Stillinger-Weber (force field) gives Zn4SSe3 in Cm a unit-cell volume of 353.2 Å³ and a number of formula units Z of 2. SevenNet-l3i5 (machine-learned potential) predicts that SrAl2ZrO6 in P4/mmm has a unit cell volume of 103.2 Å³ and a number of formula units Z of 1. GGA-PBEsol gives TaMoFe4 in P-3m1 (remark: doubtful) a volume of the conventional unit cell of 144.5 Å³ and a number of formula units Z of 2. PET-OMat-S (machine-learned potential) predicts that Ru2Ir5Co5 in P3m1 has a unit cell volume (12 atoms) of 156.9 Å³. HSE predicts that Sc5Co4Pt in P4/mmm has a volume of the conventional unit cell of 167.4 Å³, a number of formula units Z of 1 and a volume per atom of 16.74 Å³. GGA-PBEsol gives Nb4O5 in P42/nmc a cell volume of 209.7 Å³ and a number of atoms in the cell of 18. GGA-PBE predicts that Zr4CoNi3Si4 in Pm has a unit cell volume (12 atoms) of 180.1 Å³. MACE-MPA-0 (machine-learned potential) gives Y4Te3SeS3 in C2 a conventional cell volume (Z = 2) of 628.3 Å³. r2SCAN+U gives Y7Cu16TaO32 in P2 a unit cell volume (Z = 1) of 600.3 Å³. GGA-PBEsol gives indium antimonate in Cmmm a cell volume V of 149.0 Å³ and a number of atoms in the cell of 12. r2SCAN+rVV10 gives ordered In1.5Ga0.5S3 in I4_1/amd a unit cell volume (80 atoms) of 1793 Å³. r2SCAN+rVV10 predicts that Y5GeTe4 in I4/m has a cell volume (20 atoms) of 566.2 Å³ and a volume per atom of 28.31 Å³.